Computed values

| compound | space group | functional | remark | result |
|---|---|---|---|---|
| FrHgF4 | C2/c | HSE06 hybrid DFT | - | sizes of the largest moments within atomic spheres (Hg) 0.35 μB; sizes of the largest moments within atomic spheres (F) 0.17 μB |
| Co1 Cs2 F6 Rb1 | Immm, no. 71 | HSE06 hybrid DFT | - | sizes of the largest moments within atomic spheres (Co) 3.22 μB; sizes of the largest moments within atomic spheres (F) 0.10 μB |
| Al1 Mn1 O5 Pa1 | C2/c, no. 15 | HSE06 hybrid DFT | - | sizes of the largest moments within atomic spheres (Mn) 3.93 μB |
| Yb2ZnSe4 | Fd-3m | HSE06 hybrid DFT | - | sizes of the largest moments within atomic spheres (Yb) 0.97 μB |
| Ca5 Fe1 O6 | C2/m, no. 12 | HSE06 hybrid DFT | - | sizes of the largest moments within atomic spheres (Fe) 3.51 μB |
| Cs1 Ru1 S2 | C2/m, no. 12 | HSE06 hybrid DFT | - | sizes of the largest moments within atomic spheres (Ru) 1.23 μB |
| Cl8 In1 Sn2 Ti1 | P-1, no. 2 | HSE06 hybrid DFT | - | sizes of the largest moments within atomic spheres (Ti) 0.82 μB |
| Br10 Co1 Er6 | P-1, no. 2 | HSE06 hybrid DFT | 4f moments left out | sizes of the largest moments within atomic spheres (Co) 0.91 μB |
| Co1 O8 Rb1 Tc2 | P-3, no. 147 | HSE06 hybrid DFT | - | sizes of the largest moments within atomic spheres (Co) 2.59 μB; sizes of the largest moments within atomic spheres (Tc) 0.20 μB |
| Cl6 In1 K1 Nb1 | P-31c, no. 163 | HSE06 hybrid DFT | - | sizes of the largest moments within atomic spheres (Nb) 0.65 μB |
| K2AgYbCl6 | R-3m | HSE06 hybrid DFT | - | sizes of the largest moments within atomic spheres (Yb) 0.98 μB |
| Ba2 Bi1 Mg1 O6 | Fm-3m, no. 225 | HSE06 hybrid DFT | - | sizes of the largest moments within atomic spheres (O) 0.18 μB |
| K4Fe3F12 | C2/m | HSE06 hybrid DFT | - | sizes of the largest moments within atomic spheres (Fe) 4.04 μB; sizes of the largest moments within atomic spheres (F) 0.13 μB |
| O6 Pt1 Sr2 Zn1 | C2/m, no. 12 | HSE06 hybrid DFT | - | sizes of the largest moments within atomic spheres (Pt) 0.66 μB; sizes of the largest moments within atomic spheres (O) 0.18 μB |
| K4 Mn1 O4 | P-1, no. 2 | HSE06 hybrid DFT | - | sizes of the largest moments within atomic spheres (Mn) 2.40 μB |
| La1 N4 Ni1 Zr2 | Cmcm, no. 63 | HSE06 hybrid DFT | - | sizes of the largest moments within atomic spheres (Ni) 0.92 μB |
| Ba1 Cr2 F9 Na1 | P21/c, no. 14 | HSE06 hybrid DFT | - | sizes of the largest moments within atomic spheres (Cr) 2.39 μB |
| Fe1 Ir1 O6 Sr2 | P21/c, no. 14 | HSE06 hybrid DFT | - | sizes of the largest moments within atomic spheres (Fe) 4.00 μB; sizes of the largest moments within atomic spheres (Ir) 0.98 μB; sizes of the largest moments within atomic spheres (O) 0.23 μB |
| Fe2 Mg1 Nb1 O6 | P1, no. 1 | HSE06 hybrid DFT | - | sizes of the largest moments within atomic spheres (Fe) 3.93 μB; sizes of the largest moments within atomic spheres (O) 0.11 μB |
| NdMn3V4O12 | R-3 | HSE06 hybrid DFT | 4f moments left out | sizes of the largest moments within atomic spheres (Mn) 3.57 μB; sizes of the largest moments within atomic spheres (V) 1.49 μB |
| Cs2NaCeBr6 double perovskite | - | HSE06 hybrid DFT | - | sizes of the largest moments within atomic spheres (Ce) 0.99 μB |